Computed values

Task: estimate the HSE result for Cu$_{2}$Tl$_{2}$CsF$_{7}$ (Immm).
Answer: largest unsigned sphere-projected magnetic moment among copper sites 0.81 μB

Q: What does SevenNet-0 (machine-learned potential) give for BaSrGa4 (P2/m)?
A: The frequency of the lowest Γ-point optical mode (negative values denote imaginary frequencies) is 34.50 1/cm.

Task: estimate the r²SCAN result for Re$_{3}$Ba$_{5}$O$_{15}$Cl (P6$_{3}$cm) (T = 300 K).
Answer: heat-carrier mean free path (median) 8.5 nm, median heat-carrier speed 1.7 km/s and median lifetime of heat-carrying phonons 5.6 ps

Task: estimate the r²SCAN result for LuCo3Cr4O12 (Im-3).
Answer: volume per atom 9.6 A^3/atom

Task: estimate the r²SCAN result for the (121) surface plane of Cu$_{4}$Pt (I4/m).
Answer: vacuum work function 4.98 eV

Task: estimate the r²SCAN result for C$_{8}$H$_{10}$K$_{2}$N$_{2}$Zn (C2/c).
Answer: r²SCAN energy gap without spin-orbit interaction 5.15 eV

Q: What does r²SCAN+U+rVV10 give for CoK$_{3}$Br$_{6}$ (P2$_{1}$/c)?
A: The calculated minimum vertical gap between the valence and conduction bands is 0.92 eV.

Task: estimate the r²SCAN result for Au$_{5}$Cu$_{5}$Ca$_{2}$ (Pmmm).
Answer: reflectance (λ = 450 nm) 52 %, reflectance (λ = 550 nm) 61 %, reflectance (λ = 633 nm) 69 % and reflectance (λ = 650 nm) 71 %

Task: estimate the r²SCAN result for ZnTi$_{2}$C (R$\bar{3}$m).
Answer: ε$_{2}$ at 3 eV excluding the intraband (Drude) term 15 and ε$_{2}$ at 5 eV excluding the intraband (Drude) term 8.2

Task: estimate the r²SCAN+U result for WTl$_{4}$F$_{7}$ (C2/m).
Answer: electron effective mass m$_{e}$* at 14° from c 0.61 m_0, electron effective mass along b 0.66 m_0 and effective electron mass at 14° to the a* axis 1.9 m_0

Q: What does r²SCAN give for Al$_{7}$Au$_{3}$Y (R$\bar{3}$c)?
A: The ρ × λ (worst axis) is 66.1 ×10⁻¹⁶ Ω m².

Task: estimate the r²SCAN result for Zn$_{3}$Pt$_{2}$Ni$_{2}$ (C2/m).
Answer: D(E$_{F}$) 0.55 per eV per atom

Q: What does r²SCAN give for Al$_{4}$Cu$_{8}$La (I4/mmm)?
A: The plasma frequency is 4.46 eV, the root-mean-square Fermi velocity is 5.24 ×10⁵ m/s, the ρ$_{0}$ × λ is 14.0 ×10⁻¹⁶ Ω m², the ħω_p,min is 4.39 eV, the Drude plasma energy (maximum over directions) is 4.61 eV and the electrical resistivity times electron mean free path (ρ·λ) for transport along the best axis is 12.3 ×10⁻¹⁶ Ω m².

Q: What does r²SCAN give for NiCaAs (P$\bar{6}$m2) (remark: metallic, and in good metals electrons carry most of the heat)?
A: The bulk/shear modulus ratio is 1.94, the longitudinal wave speed c$_{L}$ is 5.27 km/s, the S-wave velocity V$_{S}$ is 2.91 km/s, the average elastic wave velocity v$_{m}$ is 3.25 km/s, the θ$_{Debye}$ is 360 K and the minimum lattice thermal conductivity κ$_{min}$ is 0.86 W/m-K.

Q: What does r²SCAN give for ZrCrLiS$_{4}$ (Imma)?
A: The E$_{hull}$ is 11 meV atom⁻¹, the E$_{coh}$ is 4.72 eV atom⁻¹ and the mass density is 3.34 g/cm3.

Q: What does r²SCAN give for WNb$_{2}$Zr (P4/mmm)?
A: The unscreened free-electron (Drude) plasma energy is 6.29 eV, the lowest bare plasma energy over all polarisations is 5.30 eV, the energy of the lowest plasmon mode is 13.41 eV, the negative of the ratio of the real to the imaginary part of the permittivity at 633 nm is 0.21, the opaque-surface solar absorptance α$_{sol}$ is 34 % and the T$_{vis}$ of a 10 nm film is 19 %.

Task: estimate the MACE-MPA-0 (machine-learned potential) result for Ga$_{2}$Mn$_{2}$YC (P4/mmm) (-1% strain applied along the [100] axis).
Answer: frequency of the lowest Γ-point optical mode (negative values denote imaginary frequencies) -51.38 1/cm

Task: estimate the GGA-PBEsol result for CuInO (Cmme) (at a pressure of 7.5 GPa).
Answer: volume per atom 14.2 A^3/atom

Q: What does r²SCAN give for CrEuTeO$_{6}$ (P$\bar{3}$1c) (T = 600 K)?
A: The lattice thermal conductivity κ$_{L}$ in the a direction is 4.6 W/m-K, the b-axis lattice thermal conductivity is 4.6 W/m-K and the lattice thermal conductivity along the c axis is 3.5 W/m-K.

Q: What does r²SCAN give for AlInCu$_{2}$O$_{4}$ (P2/m) ((100) in-plane biaxial strain of +1%)?
A: The calculated E$_{g}$^dir is 1.455 eV.

Q: What does r²SCAN give for MnPd12Au3 (P4/mmm)?
A: The magnitude of the Mn spin magnetic moment with spin-orbit coupling is 4.18 μB and the total spin magnetic moment with spin-orbit coupling is 6.60 μB per formula unit.

Task: estimate the r²SCAN result for V$_{2}$CsSbO$_{8}$ (P$\bar{3}$).
Answer: conduction-band effective mass parallel to the ab plane 2.5 m_0 and electron effective mass along c 37 m_0

As measured, Ti3Al (P63/mmc) has a formation enthalpy of -23.5 kcal/mol (298 K).
Task: estimate the RPA@r²SCAN result for D019 trititanium aluminide.
Answer: formation energy -0.28 eV atom⁻¹

Q: What does r²SCAN give for SnRhV (F$\bar{4}$3m)?
A: The E$_{hull}$ is 69 meV atom⁻¹, the E$_{coh}$ is 4.80 eV atom⁻¹, the mass density is 8.32 g/cm3 and the SOC-corrected formation energy is -0.339 eV atom⁻¹.